Simulation summary

formula & space group & method & result \\
\hline
CuGaCl$_4$ & P$\bar{4}$2c & r2SCAN & EFG V$_{zz}$ (Cu) -0.61 ×10²¹ V/m²; EFG asymmetry (Cu) 0.00; magnitude of e²qQ/h at the Cu site 3.24 MHz; frequency of the uppermost Cu NQR line 1.62 MHz; EFG V$_{zz}$ (Ga) -0.30 ×10²¹ V/m²; EFG asymmetry (Ga) 0.79 \\
CaRh$_2$GaSi & I4mm & r2SCAN & EFG V$_{zz}$ (Ca) -2.76 ×10²¹ V/m²; EFG asymmetry (Ca) 0.00; magnitude of e²qQ/h at the Ca site 2.73 MHz; frequency of the uppermost Ca NQR line 0.584 MHz; EFG V$_{zz}$ (Rh) 3.39 ×10²¹ V/m²; EFG asymmetry (Rh) 0.05 \\
hexagonal GeSb2Te4 & R-3m & r2SCAN+rVV10 & EFG V$_{zz}$ (Ge) 0.54 ×10²¹ V/m²; EFG asymmetry (Ge) 0.00; magnitude of e²qQ/h at the Ge site 2.55 MHz; frequency of the uppermost Ge NQR line 0.425 MHz \\
Ca$_3$AgIn$_3$Sn$_2$ & P$\bar{6}$2m & r2SCAN & EFG V$_{zz}$ (In) -7.33 ×10²¹ V/m²; EFG asymmetry (In) 0.04; magnitude of e²qQ/h at the In site 137 MHz; frequency of the uppermost In NQR line 22.8 MHz; EFG V$_{zz}$ (Sn) -21.2 ×10²¹ V/m²; EFG asymmetry (Sn) 0.00 \\
LiCaCu2Cl6 & P-1 & r2SCAN+U & EFG V$_{zz}$ (Li) -0.085 ×10²¹ V/m²; EFG asymmetry (Li) 0.44; magnitude of e²qQ/h at the Li site 0.082 MHz; frequency of the uppermost Li NQR line 0.042 MHz; EFG V$_{zz}$ (Ca) 0.91 ×10²¹ V/m²; EFG asymmetry (Ca) 0.34 \\
Sc3Mn2Ga9 & Immm & r2SCAN & EFG V$_{zz}$ (Mn) -2.18 ×10²¹ V/m²; EFG asymmetry (Mn) 0.53; magnitude of e²qQ/h at the Mn site 17.4 MHz; frequency of the uppermost Mn NQR line 4.98 MHz \\
Sc5GeTe5 & C2/m & r2SCAN+rVV10 & EFG V$_{zz}$ (Ge) 4.70 ×10²¹ V/m²; EFG asymmetry (Ge) 0.20; magnitude of e²qQ/h at the Ge site 22.3 MHz; frequency of the uppermost Ge NQR line 3.70 MHz \\
La$_2$Ni$_2$Ge & Immm & r2SCAN & EFG V$_{zz}$ (La) 9.67 ×10²¹ V/m²; EFG asymmetry (La) 0.03; magnitude of e²qQ/h at the La site 48.2 MHz; frequency of the uppermost La NQR line 10.3 MHz; EFG V$_{zz}$ (Ni) 7.42 ×10²¹ V/m²; EFG asymmetry (Ni) 0.09 \\
CaLaFeCrO$_6$ & Pc & r2SCAN+U & EFG V$_{zz}$ (Ca) -1.94 ×10²¹ V/m²; EFG asymmetry (Ca) 0.65; magnitude of e²qQ/h at the Ca site 1.91 MHz; frequency of the uppermost Ca NQR line 0.392 MHz; EFG V$_{zz}$ (La) -8.65 ×10²¹ V/m²; EFG asymmetry (La) 0.78 \\
Y$_2$CuGe$_2$ & C2/m & r2SCAN & EFG V$_{zz}$ (Cu) 1.21 ×10²¹ V/m²; EFG asymmetry (Cu) 0.11; magnitude of e²qQ/h at the Cu site 6.42 MHz; frequency of the uppermost Cu NQR line 3.21 MHz \\
Pd$_2$ErSi$_2$ & I4/mmm & r2SCAN & EFG V$_{zz}$ (Pd) 1.15 ×10²¹ V/m²; EFG asymmetry (Pd) 0.00; magnitude of e²qQ/h at the Pd site 18.3 MHz; frequency of the uppermost Pd NQR line 5.50 MHz; EFG V$_{zz}$ (Si) 0.38 ×10²¹ V/m²; EFG asymmetry (Si) 0.00 \\
KNaTeF$_6$ & P312 & r2SCAN & EFG V$_{zz}$ (K) -0.08 ×10²¹ V/m²; EFG asymmetry (K) 0.00; magnitude of e²qQ/h at the K site 0.116 MHz; frequency of the uppermost K NQR line 0.058 MHz; EFG V$_{zz}$ (Na) 0.52 ×10²¹ V/m²; EFG asymmetry (Na) 0.00 \\